r2SCAN+rVV10 predicts that rhombohedral NaNd$_3$Pt$_8$ [No. 160] has a DFT (r2SCAN+rVV10) work of adhesion to the magnesium (0001) surface of 2.33 J m⁻² and a wetting ratio W$_{ad}$/2γ with Mg(0001) (r²SCAN+rVV10) of 1.64.
r2SCAN+rVV10 predicts that RhBr2Cl [Fddd] has an energy above the hull (EAH) of 0.0 meV atom⁻¹, an atomization energy per atom of 3.21 eV per atom and a volumetric mass density of 5.04 g/cm^3.
r²SCAN predicts that orthorhombic Y$_3$ZrN$_4$ [No. 65] has an incompressibility of 193 GPa.
HSE06 gives cubic LaAu$_3$ [No. 225] a calculated electronic band gap of 0.0 eV.